When Sn2ZrS4Se2 (No. 12) ((001) in-plane biaxial strain of +1.5%) is calculated with optB88-vdW, the volume is 25 Å³/atom.